DFT results

rhombohedral Ti5Hg2C3 [No. 166] | r2SCAN | conventional cell volume (hexagonal axes) 414.0 Å³ | number of atoms in the cell 30 | volume per atom 13.80 Å³
cubic Cu6BSn2 [No. 225] | AM05 | unit-cell volume 483.2 Å³ | number of formula units Z 4
orthorhombic In4AlP4As [No. 44] | r2SCAN+D3(BJ) | cell volume 495.7 Å³ | number of formula units Z 2
tetragonal NbRh3Al2 [No. 123] | SevenNet-0 (machine-learned potential) | cell volume V 85.71 Å³ | number of atoms in the cell 6
hexagonal FrPbCO3F [No. 187] | r2SCAN+rVV10 | unit cell volume 127.2 Å³ | number of atoms in the cell 7
NbRh [P4/mmm] | PBE | volume of the conventional unit cell (Z = 1) 31.74 Å³
orthorhombic Mo2CuRuNi2Ga2 [No. 21] | PBEsol | conventional cell volume (16 atoms) 208.2 Å³
tetragonal ScAgZn6 [No. 123] | r2SCAN | unit-cell volume 124.6 Å³ | number of formula units Z 1 | volume per atom 15.58 Å³
Ba2Cu2Cd2Te5 [P-1] | PBEsol | cell volume V 332.4 Å³ | number of atoms in the cell 11
ZrTaCo4 [F-43m] | PET-OMat-S (machine-learned potential) | volume of the unit cell (Z = 4) 315.6 Å³
tetragonal MgHgSi2As4 [No. 82] | WC | volume of the conventional unit cell 383.6 Å³ | number of formula units Z 2
Sc2NiIn [P4/mmm] | MACE-MPA-0 (machine-learned potential) | cell volume (4 atoms) 76.81 Å³
alpha-PbO2-type GeO2 | PBEsol | cell volume V 110.8 Å³ | number of formula units Z 4
tetragonal Cd2ZnSSe2 [No. 119] | Stillinger-Weber (force field) | volume of the unit cell 300.2 Å³ | number of formula units Z 2
triclinic FeCr2Ti3(PO4)6 [No. 1] | r2SCAN+U | volume of the conventional unit cell 444.6 Å³ | number of formula units Z 1
tetragonal CdZnGa6 [No. 123] | PET-OMat-S (machine-learned potential) | volume of the conventional unit cell 154.0 Å³ | number of formula units Z 1 | volume per atom 19.25 Å³